When C17H11ClO2 (P21) is calculated with HSE06, the computed band-gap energy is 3.11 eV.

We ran HSE06 on Cs$_{3}$MgF$_{5}$ (I4/mcm, tetragonal) and found that its computed band-gap energy is 7.06 eV.

When In$_{2}$GeS$_{5}$ (Imm2, orthorhombic) is calculated with r²SCAN+rVV10, the computed band-gap energy is 1.55 eV.

When C2H16Ga9N (P21) is calculated with HSE06+D3(BJ), the computed band-gap energy is 2.43 eV.

When Co2VGa (Fm-3m) is calculated with r²SCAN, the computed band-gap energy is 0.00 eV.

When Ga$_{15}$SbS$_{16}$ (P3m1, trigonal) is calculated with HSE06+D3, the computed band-gap energy is 0.07 eV.

When TiNbVO6 (P21) is calculated with r²SCAN, the computed band-gap energy is 0.42 eV.

We ran HSE06 on Zr$_{2}$Ni$_{3}$PtSi$_{4}$ (P$\bar{4}$m2, tetragonal) and found that its computed band-gap energy is 0.00 eV.

We ran HSE06 on KAgBr3 (R-3c) and found that its computed band-gap energy is 0.00 eV.

When Y$_{2}$Au$_{2}$Te (P$\bar{6}$m2, hexagonal) is calculated with HSE06, the computed band-gap energy is 0.00 eV.

When MgHfPtZn (P4$_{2}$/mmc, tetragonal) is calculated with r²SCAN+SOC, the computed band-gap energy is 0.00 eV.

When YAl3(BO3)3(OH)3 (Cc) is calculated with HSE06 with spin-orbit coupling, the computed band-gap energy is 7.43 eV.